First-principles data

fluorite-type cobalt disilicide [Fm-3m, #225], [001] axis strained uniaxially by -1% by DFT (r2SCAN) => resistivity at 300 K 9 μΩ cm [measured: unstrained CoSi2 (Fm-3m): resistivity = 15 μΩ cm (single crystal, 298 K, high residual resistivity from defects)]